Simulation summary

compound  space group  theory  total magnetization excluding 4f moments [μB per formula unit]  μ₀M (excl. 4f moments) [T]  percentage spin polarisation at E_F without 4f moments
HoFeSi  P4/nmm  r²SCAN  2.96  0.64  12
NdCo9Si2  No. 141  r²SCAN  12.82  1.00  -27